Q: What heat capacity has been measured for I (275 to 320 K)?
A: 3.34 k_B per atom.